First-principles data

crystal, symmetry, case, theory, result
potassium arsenide, "P63/mmc, #194", -, HSE06+SOC, "thermoelectric power of the undoped crystal parallel to the a axis at 600 K -486 μV/K; thermoelectric power of the undoped crystal parallel to the a axis at 900 K -315 μV/K; Sc (undoped, 600 K) -478 μV/K; Sc (undoped, 900 K) -311 μV/K"
2H-niobium diselenide, "P63/mmc, #194", -, r²SCAN+rVV10, average linear thermal expansion coefficient at 1000 K 8.6 10⁻⁶/K; average linear thermal expansion coefficient at 1300 K 8.4 10⁻⁶/K
Ti2BiAs, "P63/mmc, #194", -, r²SCAN, spectral position of the reflectivity minimum 650 nm; minimum reflectance of the dip 45 %
PdAg2Au8, "C2/m, #12", -, r²SCAN, electric field gradient (EFG) Vzz at silver nuclei -1.06 ×10²¹ V/m²; ηQ(Ag) 0.43
BiScTaO6, "P42nm, #102", -, r²SCAN, average partial charge on bismuth by Bader partitioning 2.28 e; average partial charge on scandium by Bader partitioning 2.15 e; average partial charge on tantalum by Bader partitioning 3.03 e; average partial charge on oxygen by Bader partitioning -1.24 e
cobalt mononitride, "F-43m, #216", -, rSCAN, calculated electronic band gap 0.0 eV
In2Ga4Al, "Cmmm, #65", -, r²SCAN, calculated electronic band gap 0.0 eV
Ba3Ca2Si2N6, "C2/c, #15", "V_N defect, Wyckoff position 8f (0.06, 0.45, 0.37), at the chemical potential limit most favorable to the defect", r²SCAN with HSE06 band edges, defect formation energy E^f for a mid-gap Fermi level 0.65 eV
Sc4PdAu3, "Pmmm, #47", -, r²SCAN, ε′(633 nm) -3.8; imaginary dielectric function ε2(633 nm) 5.1
Ga2Al3BAs6, Pm, -, DD-RSH-CAM, calculated maximum gap around the Fermi energy 1.214 eV; calculated HOMO-LUMO gap 1.214 eV
YPdGe3, "Cmmm, #65", -, r²SCAN, Y-4d N(EF) per eV per Y atom 0.43; Pd-4d N(EF) per eV per Pd atom 0.12; Ge-4s N(EF) per eV per Ge atom 0.032; Ge-4p N(EF) per eV per Ge atom 0.17
Ti2CuSb3, P-4m2, -, GGA-PBEsol, K0 106 GPa